Simulation summary

ScTi2N (space group Cmmm) was studied in r2SCAN, where its minimum Ti–N interatomic distance equals 2.05 Å and its minimum Sc–N interatomic distance equals 2.29 Å.